Calculations on chalcopyrite magnesium germanium phosphide with GGA-PBEsol yield a conventional cell volume (16 atoms) of 350.7 Å³.
Calculations on PdPtSi (F-43m, #216) with BLYP yield a conventional cell volume (12 atoms) of 199.6 Å³.
Calculations on GaTiFe<sub>2</sub> (I4/mmm, #139) with r²SCAN yield a conventional cell volume of 106.3 Å³, a number of atoms in the cell of 8 and a volume per atom of 13.29 Å³.
Calculations on (N2H4)(Se6Br4) (P-1) with r²SCAN+D4 yield a conventional cell volume of 352.6 Å³ and a number of atoms in the cell of 16.